PBE+D3 gives indium(II) sulfide (InS) (C2/m, monoclinic) (remark: doubtful: it relaxed to a cell whose proportions differ from the given one's by over 8%) a unit-cell volume (Z = 4) of 198.3 Å³ and a volume per atom of 24.79 Å³.
DFT-LDA gives half-Heusler LiMgBi a volume of the conventional unit cell of 296.7 Å³, a number of atoms in the cell of 12 and a volume per atom of 24.72 Å³.
GGA-PBEsol predicts that BaIn2 (P4/nmm) has a unit-cell volume of 199.1 Å³, a number of atoms in the cell of 6 and a volume per atom of 33.19 Å³.
r2SCAN meta-GGA gives P$_2$SeO$_7$ (Pa-3, cubic) a unit cell volume of 542.0 Å³ and a number of atoms in the cell of 40.
SevenNet-0 (machine-learned potential) gives NbW (Amm2, orthorhombic) a cell volume (Z = 8) of 274.3 Å³.
r2SCAN meta-GGA predicts that La2UO6 (Cc) has a unit cell volume (Z = 8) of 1133 Å³.
GGA-PBEsol gives zinc-blende HgSe (F-43m) a unit cell volume of 232.1 Å³ and a number of atoms in the cell of 8.
GGA-PBEsol gives Ba$_4$PBiO (I4mm, tetragonal) a unit cell volume of 472.7 Å³, a number of atoms in the cell of 14 and a volume per atom of 33.76 Å³.
GGA-PBE predicts that In$_4$Au$_3$P$_7$ (R3m, rhombohedral) has a unit cell volume (hexagonal axes) of 1016 Å³, a number of formula units Z of 3 and a volume per atom of 24.18 Å³.
r²SCAN+U+rVV10 gives Cs3Mn2F9 (C2) a conventional cell volume of 483.0 Å³ and a number of atoms in the cell of 28.
SCAN predicts that B2 ScCd (Pm-3m, cubic) has a unit-cell volume of 42.94 Å³, a number of formula units Z of 1 and a volume per atom of 21.47 Å³.
OFR2 gives AlGa$_2$Ge (P4/mmm, tetragonal) a unit cell volume (4 atoms) of 69.75 Å³.
PET-MAD-S 1.6 (machine-learned potential) predicts that HfTaSi$_2$ (Pmmm, orthorhombic) has a cell volume V of 66.09 Å³ and a number of atoms in the cell of 4.
MACE-MPA-0 (machine-learned potential) predicts that Ir$_4$As$_4$TeSe$_3$ (R3, rhombohedral) has a unit cell volume (hexagonal axes, 36 atoms) of 671.3 Å³ and a volume per atom of 18.65 Å³.
r2SCAN meta-GGA predicts that CaMgMo$_6$Se$_8$ (P-1, triclinic) has a unit cell volume of 349.3 Å³ and a number of formula units Z of 1.
r2SCAN meta-GGA gives Ni$_3$Sb (I4/mmm, tetragonal) a cell volume of 100.5 Å³ and a number of atoms in the cell of 8.
HSEsol gives double perovskite Cs$_2$CuInBr$_6$ a unit cell volume (Z = 4) of 1216 Å³ and a volume per atom of 30.39 Å³.
PBE0 gives vacancy-ordered double perovskite rubidium hexabromostannate(IV) a volume of the unit cell (36 atoms) of 1284 Å³ and a volume per atom of 35.68 Å³.
r2SCAN meta-GGA gives LaCo$_3$Si$_7$ (R-3c, rhombohedral) a unit cell volume (hexagonal axes) of 918.7 Å³ and a number of formula units Z of 6.
PET-OMAD-S (machine-learned potential) predicts that Ba4I5Cl3 (Pm) has a unit cell volume of 438.3 Å³, a number of formula units Z of 1 and a volume per atom of 36.52 Å³.
SCAN gives Mg$_5$SeTe$_4$ (I-4m2, tetragonal) a cell volume of 638.4 Å³, a number of formula units Z of 2 and a volume per atom of 31.92 Å³.
GGA-PBEsol predicts that ordered Mg$_{0.75}$Zn$_{0.25}$Se (I-42m, tetragonal) has a cell volume (16 atoms) of 402.8 Å³.
GGA-PBEsol gives La$_3$Ti$_2$N$_3$O$_4$ (I-4m2, tetragonal) a unit-cell volume (Z = 2) of 312.9 Å³ and a volume per atom of 13.04 Å³.
DFT-LDA gives diamond-cubic Ge (Fd-3m) a volume of the conventional unit cell of 178.1 Å³ and a number of atoms in the cell of 8.
r²SCAN+rVV10 gives Hg3O (P42/ncm) a cell volume V of 389.6 Å³ and a number of atoms in the cell of 16.
r²SCAN+rVV10 gives YPtBr (P4/nmm) a unit cell volume (6 atoms) of 139.6 Å³.
MACE-MPA-0 (machine-learned potential) gives TaNiSi$_2$ (P4/mmm, tetragonal) a unit cell volume (Z = 1) of 53.56 Å³.
GGA-PBE predicts that RaIr$_2$ (Fd-3m, cubic) has a unit cell volume (Z = 8) of 517.2 Å³.
r2SCAN meta-GGA gives Nb$_3$S$_5$ (P1, triclinic) a volume of the conventional unit cell of 294.6 Å³, a number of formula units Z of 2 and a volume per atom of 18.41 Å³.
GGA-PBEsol predicts that Ag$_2$HgSiTe$_4$ (I-42m, tetragonal) has a unit cell volume of 489.2 Å³ and a number of atoms in the cell of 16.
PBEsol+D3(BJ) gives Hg$_2$PBr (P3m1, trigonal) a cell volume (Z = 1) of 97.96 Å³.
r2SCAN meta-GGA predicts that ZnTeO$_4$ (P2/c, monoclinic) has a unit cell volume (Z = 2) of 133.9 Å³.